First-principles data

tetragonal Cu2IrAg (space group P4/mmm) by HSE06 hybrid DFT => mean atomic volume 13.6 Å³/atom